{"formula": "non-crystalline IGZO (Zn:Ga:In = 67:26:7)", "xc": "r2SCAN+rVV10", "remark": "a learned potential made the glass", "site-averaged Ga Born charge [e]": 2.83, "site-averaged In Born charge [e]": 3.13, "site-averaged O Born charge [e]": -2.02, "site-averaged Zn Born charge [e]": 2.09}
{"formula": "non-crystalline AlMgBSiON (25.7 at.% Al, 7.2 at.% Mg, 5.9 at.% B, 3.4 at.% Si, 50.9 at.% O and 6.9 at.% N)", "xc": "r2SCAN+rVV10", "remark": "a learned potential made the glass", "site-averaged Al Born charge [e]": 2.69, "site-averaged B Born charge [e]": 2.07, "site-averaged Mg Born charge [e]": 2.05, "site-averaged N Born charge [e]": -2.07, "site-averaged O Born charge [e]": -1.81, "site-averaged Si Born charge [e]": 3.12}